## Ca2MoN4Sr (Pbca, No. 61)
HSE results
theoretical energy gap: 3.45 eV

## ordered PtSb0.75As0.25 (P-6m2, No. 187)
r²SCAN results
real relative permittivity (n² − k²) at 633 nm: -16
imaginary dielectric function ε2(633 nm): 18